DFT results

- UTiNb2O10 (Fddd): DFT-r2SCAN computed lowest direct energy gap with spin–orbit effects 2.30 eV
- CaGe4O9 (P321): r²SCAN, harmonic minimum optical phonon frequency at q = 0 (r2SCAN, imaginary given as negative) -20 cm-1, highest zone-centre mode frequency from r²SCAN, neglecting LO–TO splitting 932 cm-1, min. cell-doubling phonon freq. (r2SCAN, imaginary as negative) -33 cm-1, most negative vibrational frequency with the r2SCAN meta-GGA (0 if all frequencies are real) -33 cm-1, maximum phonon frequency (r2SCAN) 933 cm-1
- 2H-tin disulfide (P-3m1), using the r2SCAN-rVV10 relaxed structure: QSGW computed smallest direct band-gap energy Eg,dir 3.36 eV [experiment: smallest direct gap 2.88 eV (CdI2 type, single crystal, forbidden direct transitions, optical absorption)]
- Mg6ZnCoO8 (P4/mmm): r²SCAN+U shortest Co–O bond length 2.11 Å, shortest Mg–O bond length 2.11 Å, shortest Zn–O bond length 2.11 Å
- Y3Al4 (Cmcm): DFT-r2SCAN ħω_p (intraband, unscreened) 2.53 eV, unscreened plasma energy (minimum over polarisation directions) 2.04 eV, lowest bulk plasmon energy 13.39 eV, −ε1/ε2 at 633 nm 0.02, opaque-surface solar absorptance α_sol 44 %, light transmittance τv of a 10 nm layer 31 %
- Ta2WSe6 (C2/m): r²SCAN+rVV10 density of states at the Fermi energy including spin-orbit interaction 0.28 per eV per atom
- Ho2Rh3In (R-3m): r²SCAN, from the Fermi surface mean plasma frequency 3.86 eV
- CaZnO2 (P3121): DFT-r2SCAN ∂Eg/∂p 35.3 meV/GPa, computed hydrostatic deformation potential of the gap (dE_g/dlnV) -3.96 eV, computed logarithmic volume derivative of the minimum direct bandgap -3.95 eV, B 112 GPa
- La(CN2)Cl (P21/m): phonons at Γ and the response to a field (r²SCAN) static dielectric constant used in AMSET 13.8, effective phonon energy for polar optical scattering 39 meV
- Cd2ZnS3 (Imm2), Ni-for-Zn substitution (Ni_Zn): r²SCAN with HSE06 band edges spectral width of the emission at room temperature (e⁻ capture, initial q = +1) 0.32 eV
- ZnMnF5 (P21/c): r²SCAN+U mean Zn Bader volume 8.9 Å^3, mean Mn Bader volume 7.8 Å^3, mean F Bader volume 13.9 Å^3
- CoBi2 (C2/m): r²SCAN+rVV10 density of states at the Fermi energy 0.56 per eV per atom
- C4H14CaN2O7 (P-1): r²SCAN+rVV10 shortest O–H bond length 0.98 Å, shortest N–H bond length 1.01 Å, shortest C–H bond length 1.09 Å, shortest C–O bond length 1.25 Å, shortest Ca–O bond length 2.40 Å
- Cr2MnGa (Imm2): DFT-r2SCAN mean Cr Bader volume 13.0 Å^3, mean Mn Bader volume 13.8 Å^3, mean Ga Bader volume 16.4 Å^3
- AgCuCdSiS4 (I-4): PET-MAD-S 1.6+D3(BJ) (machine-learned potential) lowest zone-center optical phonon frequency (negative if imaginary) 40.54 cm-1, average κL at room temperature 0.858 W/m-K, κL perpendicular to c at room temperature 0.921 W/m-K, lattice thermal conductivity in the c direction at room temperature 0.732 W/m-K, average lattice thermal conductivity of the isotopically pure crystal at room temperature 0.861 W/m-K
- Rb2K2Hg2O (C2/m): DFT-r2SCAN CIE L* 57, CIE a* 7, b* 8, C*ab 10
- Ni2Ag2In5Bi (P3m1): DFT-PBEsol formation enthalpy -0.01 eV atom⁻¹
- strontium metavanadate (C2/c): DFT-r2SCAN elastic tensor component C11 50.3 GPa, elastic tensor component C12 33.4 GPa, elastic tensor component C13 16.5 GPa, elastic tensor component C22 38.3 GPa, elastic tensor component C23 8.5 GPa, elastic tensor component C33 68.9 GPa
- SrCaB2O5 (Pbca): DFT-r2SCAN shortest B–O bond length 1.36 Å, shortest Ca–O bond length 2.30 Å, shortest Sr–O bond length 2.53 Å
- BaYAgSeS2 (Cmcm): r²SCAN+rVV10 formation enthalpy -1.86 eV atom⁻¹
- CsErZnSe3 (Cmcm): r²SCAN+rVV10 F_vib(50 K) 21 meV/atom, F_vib(100 K) 15 meV/atom, F_vib(200 K) -12 meV/atom, F_vib(298 K) -50 meV/atom, F_vib(600 K) -212 meV/atom, F_vib(1000 K) -486 meV/atom
- TaNb2B2 (P4/mbm): DFT-r2SCAN K0 255 GPa
- Cs2NaTl3I6 (C2/m): r²SCAN+rVV10 EFG Vzz (Cs) -1.00 ×10²¹ V/m², Cs quadrupolar asymmetry parameter ηQ 0.39, Cs NQCC (absolute value) 0.083 MHz, highest Cs NQR frequency 0.018 MHz, EFG Vzz (Na) 0.27 ×10²¹ V/m², Na quadrupolar asymmetry parameter ηQ 0.76
- ZrNi5 (Cmmm), lattice fixed to that of TiNi5: DFT-PBEsol lowest zone-center optical phonon frequency (negative if imaginary) 165.9 cm-1
- Pb5(PO4)3Br (P63/m): DFT-r2SCAN theoretical density 7.13 g/cm3
- Mn2CuAu6 (P42/mnm): DFT-r2SCAN computed E_gap 0.00 eV
- TiSnO4 (I-4m2): r²SCAN with spin–orbit coupling spin splitting of the valence band 3 meV, SOC-induced conduction-band spin splitting 0.00 meV
- NiAs-type magnesium telluride: r²SCAN+rVV10 formation enthalpy -1.01 eV atom⁻¹ [experiment: MgTe (wurtzite, P63mc): formation enthalpy -209.2 kJ/mol, or -1.084 eV/atom (298 K)]
- TiN(100) [Fm-3m] on a CdZnTe2(112) [P-4m2] [zincblende (110)] substrate: r²SCAN+rVV10 (remark: this method failed a lab check: work of separation) interface separation energy 0.543 J/m2
- F-43m ZnS(110) on Pnma LaRhO3(100): r²SCAN+rVV10 interface separation energy 1.66 J/m2, shortest interatomic distance across the interface 2.05 Å, interface dipole barrier 0.36 eV
- AlV3O9 (C2/c): DFT-r2SCAN mean Al Bader volume 3.2 Å^3, mean V Bader volume 7.7 Å^3, mean O Bader volume 17.1 Å^3
- (01-15)-oriented ScTi2N2 surface (R-3m): RPBE (remark: on (01−15), next to Ti) ΔE‡(N2* dissociation, RPBE) 0.51 eV, RPBE energy of the N2 dissociation transition state relative to the gas-phase molecule and clean surface -1.726 eV, final-state energy EFS for N2 dissociation (adjacent fragments, RPBE) -4.50 eV